First-principles data

- cubic Mn3Co8Si5 (Pm-3m): DFT-r2SCAN cell volume V (Z = 1) 173.0 Å³
- monoclinic Na2Li2V4SeS7 (Cm): DFT-HSE06 cell volume V 491.3 Å³, number of formula units Z 2
- orthorhombic TiWCN (Amm2): SevenNet-0 (machine-learned potential) cell volume V 166.6 Å³, number of atoms in the cell 16
- hexagonal ZrWC2 (P-6m2): PET-OMat-S (machine-learned potential) cell volume V 47.41 Å³, number of formula units Z 1
- spinel ZnTi2O4: DFT-PBEsol cell volume V 596.9 Å³, number of atoms in the cell 56, volume per atom 10.66 Å³
- SrAuBi (P63/mmc): SCAN cell volume V 176.3 Å³, number of atoms in the cell 6
- rhombohedral AgCr2S3Cl (R-3m): DFT-PBE cell volume V (hexagonal axes, 42 atoms) 822.8 Å³
- orthorhombic IrPt2 (Immm): PET-OMat-S (machine-learned potential) cell volume V (6 atoms) 91.38 Å³
- triclinic NiPtAg12 (P-1): EAM (force field) cell volume V (14 atoms) 229.5 Å³
- GaPS2TeSe (P1): SCAN+rVV10 cell volume V 155.6 Å³, number of formula units Z 1
- monoclinic CuAlP4 (P21/c): DFT-r2SCAN cell volume V (24 atoms) 455.3 Å³
- tetragonal TiTaAu (P4/nmm): rev-vdW-DF2 cell volume V 103.1 Å³, number of atoms in the cell 6
- monoclinic WSSe (Cm): SevenNet-l3i5+D3(BJ) (machine-learned potential) cell volume V (Z = 8) 446.2 Å³, volume per atom 18.59 Å³
- rhombohedral SrAl2O(BO3)2 (R-3c): r²SCAN+rVV10 cell volume V (hexagonal axes) 996.5 Å³, number of atoms in the cell 72, volume per atom 13.84 Å³
- tetragonal NaTbO2 (I41/amd): SevenNet-l3i5 (machine-learned potential) cell volume V (Z = 4) 226.5 Å³, volume per atom 14.16 Å³
- layered LiCoO2 (R-3m): PET-OMat-S (machine-learned potential) cell volume V (hexagonal axes) 97.61 Å³, number of formula units Z 3
- orthorhombic CuAlSnS4 (Imma): DFT-r2SCAN cell volume V (Z = 4) 531.2 Å³
- monoclinic Li2YScS4 (P2/m): DFT-r2SCAN cell volume V (Z = 1) 153.5 Å³
- orthorhombic Zr2CN (Pnnm): DFT-PBEsol cell volume V (Z = 2) 98.31 Å³
- tetragonal LiMnF4 (P42/mmc): r²SCAN+U cell volume V (12 atoms) 291.7 Å³, volume per atom 24.31 Å³
- Ga3AlSb4 (Fmm2): DFT (LDA) cell volume V (32 atoms) 897.4 Å³, volume per atom 28.04 Å³
- hexagonal HfAl2 (P6/mmm): PET-MAD-S 1.6 (machine-learned potential) cell volume V (3 atoms) 52.31 Å³
- tetragonal HfGeO4 (I-4m2): DFT-PBEsol cell volume V 146.9 Å³, number of formula units Z 2
- monoclinic GeSiN2O (P21): DFT-r2SCAN cell volume V (Z = 2) 128.1 Å³
- HgPNI2 (Amm2): DFT (LDA) cell volume V (Z = 2) 287.8 Å³
- orthorhombic CdPbGeO4 (Pmc21): mBEEF (remark: doubtful: the cell isn't fully relaxed) cell volume V 201.8 Å³, number of atoms in the cell 14, volume per atom 14.42 Å³
- rhombohedral Cd3Hg2SSe4 (R3m): DFT-PBEsol cell volume V (hexagonal axes) 830.9 Å³, number of formula units Z 3, volume per atom 27.70 Å³
- tetragonal SrCaTe4 (P4/nbm): DFT-PBEsol cell volume V 380.6 Å³, number of formula units Z 2, volume per atom 31.71 Å³
- GaCu2 (I4/mmm): DFT-r2SCAN cell volume V (6 atoms) 75.08 Å³, volume per atom 12.51 Å³
- tetragonal HfZrN2 (P4/mmm): revTPSS cell volume V 47.02 Å³, number of formula units Z 1, volume per atom 11.75 Å³
- orthorhombic CsVO3 (Imma): DFT-r2SCAN cell volume V 407.4 Å³, number of formula units Z 4
- LuRu (Pm-3m): optB88-vdW cell volume V (2 atoms) 36.70 Å³